First-principles data

Crystal	Space group	System	Theory	Result
C6H7Br2N	P21/c	-	r2SCAN+rVV10	EFG V_zz (N) 1.97 ×10²¹ V/m²; electric field gradient asymmetry η at the nitrogen nucleus 0.49; N quadrupolar coupling magnitude 0.975 MHz; frequency of the uppermost N NQR line 0.850 MHz
CaPuTe2	P-3m1	-	r2SCAN+rVV10	cell volume per atom 32 Å³/atom
PbSnTe2	R-3m	electrons	HSE06 + SOC	S (900 K, doping 1e+18 cm⁻³) 19 uV/K; S (900 K, doping 1e+19 cm⁻³) -77 uV/K; S (900 K, doping 1e+20 cm⁻³) -157 uV/K
Y4BiAsTe2	P2/m	-	r2SCAN+rVV10	elastic modulus c11 117 GPa; elastic modulus c12 33.7 GPa; elastic modulus c13 50.0 GPa; elastic modulus c22 121 GPa; elastic modulus c23 50.6 GPa; elastic modulus c33 106 GPa